ScGaO3 in I4/mcm, No. 140
functional: DFT-PBE
unit cell volume (20 atoms): 213.3 Å³

LaZrCo2Ga2 in P-3m1, No. 164
functional: DFT-HSE06
unit cell volume: 111.7 Å³
number of formula units Z: 1